First-principles data

Within r²SCAN+rVV10, Cs2NbI2Cl4 [I4/mmm] is found to have a sizes of spin moments (with spin-orbit coupling, Nb) of 0.63 μB and a net spin moment (with spin-orbit coupling) of 1.00 μB per formula unit.
Na2UHf2Te6 [C2/m] was studied in r²SCAN+rVV10, where its sizes of spin moments (with spin-orbit coupling, U) equals 2.44 μB and its net spin moment (with spin-orbit coupling) equals 3.09 μB per formula unit.
Within r2SCAN meta-GGA, LiNpO2(PO4) [P-1] is found to have a sizes of spin moments (with spin-orbit coupling, Np) of 0.73 μB and a net spin moment (with spin-orbit coupling) of 0.93 μB per formula unit.
Within r2SCAN meta-GGA, Ru2PdPt8 [C2/m] is found to have a sizes of spin moments (with spin-orbit coupling, Ru) of 0.39 μB.
Cs2Pb2NpS6 [C2/m] was studied in r²SCAN+rVV10, where its sizes of spin moments (with spin-orbit coupling, Np) equals 1.52 μB.
Na2LaPuS4 [P2/m] was studied in r2SCAN meta-GGA, where its sizes of spin moments (with spin-orbit coupling, Pu) equals 4.56 μB and its net spin moment (with spin-orbit coupling) equals 4.84 μB per formula unit.
MnFeSn [Cmcm] was studied in r2SCAN meta-GGA, where its sizes of spin moments (with spin-orbit coupling, Mn) equals 3.69 μB and its sizes of spin moments (with spin-orbit coupling, Fe) equals 2.53 μB.
Ac2Pu2O7 [Fd-3m] was studied in r²SCAN+U, where its sizes of spin moments (with spin-orbit coupling, Pu) equals 3.41 μB and its net spin moment (with spin-orbit coupling) equals 7.68 μB per formula unit.
Within r2SCAN meta-GGA, Fr3Cm(PO4)2 [P-3m1] is found to have a sizes of spin moments (with spin-orbit coupling, Cm) of 6.26 μB.
Ni3VSb2(PO4)6 [R3] was studied in r²SCAN+U, where its sizes of spin moments (with spin-orbit coupling, Ni) equals 1.72 μB.
Ba3ZrOs2O9 [P6_3/mmc] was studied in r2SCAN meta-GGA, where its sizes of spin moments (with spin-orbit coupling, Os) equals 0.56 μB.
Within r2SCAN meta-GGA, Y2CoIrGa [Imm2] is found to have a sizes of spin moments (with spin-orbit coupling, Co) of 1.23 μB and a net spin moment (with spin-orbit coupling) of 1.00 μB per formula unit.
Within r²SCAN+U, Mn2PaO6 [I4/mmm] is found to have a sizes of spin moments (with spin-orbit coupling, Mn) of 2.98 μB.
Within r²SCAN+rVV10, CsIn2NpCl6 [R3] is found to have a sizes of spin moments (with spin-orbit coupling, Np) of 3.53 μB and a net spin moment (with spin-orbit coupling) of 3.88 μB per formula unit.
Sc3TaCo4 [Pmmm] was studied in r2SCAN meta-GGA, where its sizes of spin moments (with spin-orbit coupling, Sc) equals 0.29 μB, its sizes of spin moments (with spin-orbit coupling, Ta) equals 0.25 μB, its sizes of spin moments (with spin-orbit coupling, Co) equals 1.23 μB and its net spin moment (with spin-orbit coupling) equals 2.24 μB per formula unit.
Within r²SCAN+U, Sr2NpMoO6 [P2_1/c] is found to have a sizes of spin moments (with spin-orbit coupling, Np) of 1.85 μB, a sizes of spin moments (with spin-orbit coupling, Mo) of 1.68 μB and a net spin moment (with spin-orbit coupling) of 4.88 μB per formula unit.
CrPd4Pt3 [Immm] was studied in r2SCAN meta-GGA, where its sizes of spin moments (with spin-orbit coupling, Cr) equals 3.12 μB.
Within r2SCAN meta-GGA, alpha-manganese monotelluride is found to have a sizes of spin moments (with spin-orbit coupling, Mn) of 4.38 μB.
RaCo2(PO4)2·H2O [C2] was studied in r²SCAN+U, where its sizes of spin moments (with spin-orbit coupling, Co) equals 2.59 μB.
Within r2SCAN meta-GGA, Ni2PdPt8 [C2/m] is found to have a sizes of spin moments (with spin-orbit coupling, Ni) of 1.08 μB, a sizes of spin moments (with spin-orbit coupling, Pd) of 0.15 μB and a net spin moment (with spin-orbit coupling) of 4.01 μB per formula unit.
Within r²SCAN+U+rVV10, NaTl3V2Cl9 [C2/m] is found to have a sizes of spin moments (with spin-orbit coupling, V) of 2.10 μB.
TiMnRhSn [F-43m] was studied in r2SCAN meta-GGA, where its sizes of spin moments (with spin-orbit coupling, Mn) equals 3.45 μB.
Within r²SCAN+U, TlMnF4·H2O [C2/c] is found to have a sizes of spin moments (with spin-orbit coupling, Mn) of 3.26 μB.
Within r2SCAN meta-GGA, Fe2PdPt8 [C2/m] is found to have a sizes of spin moments (with spin-orbit coupling, Fe) of 3.46 μB, a sizes of spin moments (with spin-orbit coupling, Pd) of 0.22 μB, a sizes of spin moments (with spin-orbit coupling, Pt) of 0.30 μB and a net spin moment (with spin-orbit coupling) of 9.29 μB per formula unit.
Within r²SCAN+U, Cs4Ca3PuCl12 [Im-3m] is found to have a sizes of spin moments (with spin-orbit coupling, Pu) of 5.27 μB and a net spin moment (with spin-orbit coupling) of 5.86 μB per formula unit.
Within r²SCAN+U, Fr2PuO4 [I4/mmm] is found to have a sizes of spin moments (with spin-orbit coupling, Pu) of 1.69 μB.
Within r²SCAN+rVV10, PuBr2F4 [P-1] is found to have a sizes of spin moments (with spin-orbit coupling, Pu) of 3.52 μB and a net spin moment (with spin-orbit coupling) of 3.87 μB per formula unit.
FeAu5 [C2/m] was studied in r2SCAN meta-GGA, where its sizes of spin moments (with spin-orbit coupling, Fe) equals 3.35 μB.
TlEuBr3 [Cmcm] was studied in r²SCAN+rVV10, where its sizes of spin moments (with spin-orbit coupling, Eu) equals 6.85 μB and its net spin moment (with spin-orbit coupling) equals 6.98 μB per formula unit.
Within r2SCAN meta-GGA, Ti2PdAu [P4/mmm] is found to have a sizes of spin moments (with spin-orbit coupling, Ti) of 0.73 μB.
Within r²SCAN+U, Fr2RbV3F12 [R-3] is found to have a sizes of spin moments (with spin-orbit coupling, V) of 1.51 μB and a net spin moment (with spin-orbit coupling) of 6.00 μB per formula unit.
Within r²SCAN+U, La2FeSnO6 [R-3] is found to have a sizes of spin moments (with spin-orbit coupling, Fe) of 3.48 μB.